Simulation summary

## MoSTe [P3m1]
PBE+D3(BJ) results
volume of the unit cell (12 atoms): 244.9 Å³

## ScHf₅ [No. 189]
PBEsol results
volume of the unit cell (6 atoms): 130.3 Å³

## In5PAs4 [I-4m2]
r2SCAN+D3(BJ) results
volume of the unit cell (20 atoms): 550.6 Å³
volume per atom: 27.53 Å³

## Zn₆Te₂SSe₃ [No. 5]
Stillinger-Weber (force field) results
volume of the unit cell (Z = 2): 581.2 Å³

## TaPdNi₂Ge₂ [No. 99]
r2SCAN results
volume of the unit cell (Z = 1): 83.80 Å³

## La₂GaAl₂Ge [No. 187]
PET-OMAD-S (machine-learned potential) results
volume of the unit cell (6 atoms): 139.3 Å³
volume per atom: 23.21 Å³

## CoGeNS2 [Pmn21]
r2SCAN+rVV10 results
volume of the unit cell: 148.2 Å³
number of atoms in the cell: 10

## BaCuGa3N4 [Cm]
r2SCAN results
volume of the unit cell (Z = 2): 232.7 Å³

## IrBi₄I₂ [No. 87]
r2SCAN+rVV10 results
volume of the unit cell (Z = 4): 974.4 Å³

## cesium lead fluoride (CsPbF₃) [No. 140]
PBE results
volume of the unit cell: 462.9 Å³
number of atoms in the cell: 20

## In₄SbAs₂P [No. 111]
GFN1-xTB (tight binding) results
volume of the unit cell: 233.2 Å³
number of formula units Z: 1

## zinc metavanadate (ZnV₂O₆) [No. 2]
r2SCAN+U results
volume of the unit cell (27 atoms): 301.1 Å³